Calculated properties

## Li3Ce3BeB2 (P-62m)
r²SCAN results
calculated bandgap energy: 0.00 eV

## ScSbSeTe2 (R3m)
r2SCAN+rVV10 results
remark: doubtful: the gap is so narrow that the bands may be crossed or inverted
calculated bandgap energy: 0.10 eV

## LiMgPO4 (I-4)
r²SCAN results
calculated bandgap energy: 5.59 eV

## YSc5N6 (Pmmm), +0.8% (001) biaxial strain
GGA-PBEsol results
calculated bandgap energy: 0.00 eV

## La4MgO6Te (P4/mmm)
DD-r2SCANH with spin-orbit coupling results
calculated bandgap energy: 2.63 eV

## 2H-SiC (P63mc)
r²SCAN results
calculated bandgap energy: 2.68 eV
experiment: band gap 3.2 eV (2H)

## Rb3TaS4 (I-43m)
HSE results
calculated bandgap energy: 3.57 eV

## Cu2V2O7 (C2/m), +1.12% shear, axes [100] and [010]
GGA-PBE results
calculated bandgap energy: 0.59 eV
experiment: unstrained Cu2V2O7 (phase not stated): band gap 2.2 eV (sonication-assisted sol-gel sample)

## KBaBi (F-43m)
HSE results
calculated bandgap energy: 1.23 eV

## SnSSe, freestanding sheet
HSE results
calculated bandgap energy: 1.66 eV

## BeZnSeTe (P3m1), -0.75% (0001) biaxial strain
r²SCAN results
calculated bandgap energy: 1.95 eV

## CeAu4Si2 (Cmmm), -3% biaxial strain in the (100) plane
GGA-PBE results
calculated bandgap energy: 0.00 eV

## SrZnBi2 (I4/mmm)
r²SCAN results
calculated bandgap energy: 0.00 eV

## CsBaI3 (P4/nmm)
HSE results
calculated bandgap energy: 4.26 eV

## ringwoodite (Mg2SiO4), -3% (001) biaxial strain
GGA-PBE results
calculated bandgap energy: 5.24 eV
experiment: unstrained Mg2SiO4 (forsterite, Pnma): band gap 8.8 eV (298 K, approximate value)

## berndtite (SnS2) (P-3m1)
HSE results
calculated bandgap energy: 2.09 eV
experiment: band gap 2.2 eV (CdI2 type, berndtite)

## alpha-Ti (P63/mmc), at 9 GPa
r²SCAN results
calculated bandgap energy: 0.00 eV
experiment: Ti (P63/mmc) at ambient pressure: band gap 0 eV (a metal, no gap)

## BaPb2F6 (I4/mmm)
HSE results
calculated bandgap energy: 5.42 eV

## LiBaPO4 (P63)
r²SCAN results
calculated bandgap energy: 5.32 eV

## SrCaPb (F-43m)
HSE results
calculated bandgap energy: 1.02 eV

## cubic Cs2AgSbCl6, pressurized to 4 GPa
GGA-PBE results
calculated bandgap energy: 1.09 eV

## Sn3Ge5 (Pm)
PBEsol0 results
remark: doubtful: the step to a band edge, which was taken from another method's bands, may not hold here
calculated bandgap energy: 0.56 eV

## ordered Ba0.9375Sr0.0625TiO3 (Cm)
HSE results
calculated bandgap energy: 3.69 eV

## BaZn2P2 (Pnma)
HSE results
calculated bandgap energy: 0.90 eV

## cubic Li3Bi
GW (G₀W₀@LDA) results
calculated bandgap energy: 0.91 eV
experiment: band gap 0.7 eV (thermal gap)

## Li2LuCuCl6 (P-31c)
HSE results
calculated bandgap energy: 4.77 eV

## KCl
GW (G₀W₀@PBE) results
calculated bandgap energy: 7.87 eV
experiment: band gap 8.5 eV (NaCl structure, approximate value)

## BaCdInH (P4/nmm)
rev-vdW-DF2 results
calculated bandgap energy: 0.00 eV

## ScInO3 (R32), +2% (0001) biaxial strain
PBE0 results
calculated bandgap energy: 4.90 eV

## ordered K0.25Li0.75I (Pm-3m)
HSE06@PBE results
calculated bandgap energy: 4.61 eV

## rock-salt SnAs (Fm-3m)
r²SCAN results
calculated bandgap energy: 0.00 eV

## CsCl-type LaHg (Pm-3m)
GGA-PBEsol results
calculated bandgap energy: 0.00 eV